First-principles data

Q: What does r2SCAN meta-GGA give for Ga₃MgSc₂ (space group Fmmm)?
A: The dip position in the reflection spectrum is 480 nm and the reflectance at the dip is 50 %.

Task: estimate the r²SCAN with HSE06's shift result for amorphous Sn65In21Ga9Zn5 oxide (remark: a learned potential made the glass).
Answer: real part of the refractive index at 633 nm 2.070

Q: What does r2SCAN meta-GGA give for Bi₂Sc₆Si (space group P6̄2m)?
A: The ρ × λ (worst axis) is 43.2 ×10⁻¹⁶ Ω m² and the degree of transport spin polarisation is -5 %.

Q: What does r2SCAN meta-GGA give for Hf₄InTi (space group C2/m)?
A: The magnetization is 0.067 T and the degree of spin polarisation at the Fermi energy is 26 %.

Task: estimate the r2SCAN meta-GGA result for BaO₃SrZn (space group Cmcm).
Answer: formation energy from the elements -2.41 eV/atom

Task: estimate the r²SCAN+rVV10 result for MnNbTe₄ (space group P2/m).
Answer: formation energy from the elements -0.42 eV/atom

Task: estimate the r2SCAN meta-GGA result for MgSb₂Zr₆ (space group P6̄2m).
Answer: cell volume per atom 22.7 A^3/atom

Task: estimate the HSE06 + SOC result for the InₓGa₁₋ₓP (x = 0.6875)/InₓAl₁₋ₓAs (x = 0.5) heterojunction grown on InP(001).
Answer: barrier height for electrons going from In₀.₆₈₇₅Ga₀.₃₁₂₅P to In₀.₅Al₀.₅As 0.147 eV, barrier height for holes going from In₀.₆₈₇₅Ga₀.₃₁₂₅P to In₀.₅Al₀.₅As -0.048 eV, theoretical energy gap of In₀.₆₈₇₅Ga₀.₃₁₂₅P 1.329 eV and theoretical energy gap of In₀.₅Al₀.₅As 1.429 eV